Calculated properties

According to GAM, Hg3Cd3Mg2Se2Te6 in P1, No. 1 (remark: doubtful: it includes the strain energy of another functional's geometry) has a formation energy referenced to the Cm phases of MgCd3SeTe3 and MgHg3SeTe3 of 1.397 meV/atom.